First-principles data

Task: estimate the LAK result for hexagonal Mo5Ge3 (P6_3/mcm).
Answer: cell volume 252.8 Å³ and number of formula units Z 2

Q: What does DFT (PBEsol) give for cubic barium titanate?
A: The unit-cell volume (5 atoms) is 63.15 Å³ and the volume per atom is 12.63 Å³.

Task: estimate the DFT (PBEsol) result for tetragonal ScInAl2N4 (I-4).
Answer: unit-cell volume 199.3 Å³ and number of atoms in the cell 16

Q: What does HSE06 hybrid DFT give for Ag7AuGa2Sb (Cm)?
A: The unit cell volume (Z = 2) is 397.9 Å³ and the volume per atom is 18.09 Å³.